| Formula | Symmetry | Functional | Result |
|---|---|---|---|
| Ni5Cu3Al4 | P3m1 | EAM (force field) | volume of the unit cell 155.7 Å³; number of formula units Z 1 |
| orthorhombic MoTi5 | #65 | HSE06 | volume of the unit cell 202.2 Å³; number of formula units Z 2 |
| MnFe4Co6Si | Immm | r2SCAN | volume of the unit cell 272.2 Å³; number of formula units Z 2 |
| HfNbCoSi2 | I-4m2 | PBEsol | volume of the unit cell (Z = 2) 152.9 Å³ |
| SrGe2I5Br | Cm | rev-vdW-DF2 | volume of the unit cell 689.7 Å³; number of formula units Z 2 |
| orthorhombic BiMn2Lu2O7 | #36 | PBE+U | volume of the unit cell (Z = 4) 637.9 Å³ |
| hexagonal Al3InSe4 | #186 | CHGNet 0.3.0+D3(BJ) (machine-learned potential) | volume of the unit cell (16 atoms) 385.2 Å³; volume per atom 24.07 Å³ |
| orthorhombic ZrSb | #63 | r2SCAN | volume of the unit cell (Z = 12) 570.7 Å³ |